Calculated properties

V6O5F19 [P1] / r2SCAN+U+rVV10 / theoretical band gap 1.86 eV
Ca2Zn15Ga2 intermetallic [R-3m, #166] / r2SCAN / states at the Fermi level 0.22 per eV per atom
Rb8O3Br2 [P63mc, #186] / r2SCAN+rVV10 / theoretical least direct gap 0.81 eV
titanium chromium germanide TiCrGe [I4/mmm, #139] / r2SCAN / interband ε2 (0.5 eV) 40 / interband ε2 (0.75 eV) 44 / interband ε2 (1 eV) 35 / interband ε2 (1.25 eV) 27 / interband ε2 (1.5 eV) 25 / interband ε2 (2 eV) 21
V3Mn5Co3Zn [P3m1], on the lattice of Nb3Mn5Co3Zn / PBEsol+DMFT / largest lasting moment of a d shell in the paramagnet 0.963 μB / largest instantaneous moment of a d shell 2.295 μB / mass enhancement of the quasiparticles 1.761
PrErH2Cl4 [P-6m2, #187], vacant H site (Va_H), site 1f at 2/3 1/3 0.5 / r2SCAN+rVV10 with HSE06 band edges (remark: further charges may be stable; 4f levels left out) / transition level above valence band (+1/0) 3.42 eV / transition level below conduction band (+1/0) 1.58 eV / transition level above valence band (0/-1) 4.82 eV / transition level below conduction band (0/-1) 0.18 eV
lanthanum niobium nitride La4NbN5 [I4, #79] / r2SCAN / plasma frequency 3.34 eV / rms Fermi velocity 4.72 ×10⁵ m/s / resistivity times mean free path 21.1 ×10⁻¹⁶ Ω m² / lowest plasma frequency 3.04 eV / highest plasma frequency 3.88 eV / resistivity times mean free path along best axis 16.2 ×10⁻¹⁶ Ω m²
manganese ruthenium arsenide MnRu2As [P4/mmm, #123], spins parallel / PBEsol / density of states within about 0.4 eV of the Fermi level 0.627 states/eV per atom / spin polarisation near the Fermi level 47.52 % / largest spin moment on one atom 3.234 μB
bismuth copper indium selenide BiCuInSe4 [P-3m1, #164] / r2SCAN+rVV10 / density 6.25 g/cm³ / energy above competing phases 66 meV/atom / cohesive energy 3.27 eV/atom / states at Fermi level 0.21 per eV per atom
1T'-MoTe2(001) contact to V2O5(001) / r2SCAN+rVV10 with HSE06 band edges (remark: this method failed a lab check: a barrier's change between two metals on one substrate) / electron barrier 0.38 eV / hole barrier 2.45 eV
trigonal Si3N4(10-10)/RbLaO2(10-14) / r2SCAN+rVV10 with HSE06 band edges / valence offset (film less substrate) 0.578 eV / conduction offset (film less substrate) 1.98 eV
Be5Te3Se2 [I-4m2] / r2SCAN / energy of formation -0.62 eV/atom